Computed values

Gd₂PmN₃ (P3̄m1)
functional: r2SCAN meta-GGA
remark: 4f levels left out
net moment without the 4f moments of Pm: 14 μB per formula unit
magnetisation without the 4f moments of Pm: 1.72 T
spin polarisation at Fermi level percent without the 4f moments of Pm: 100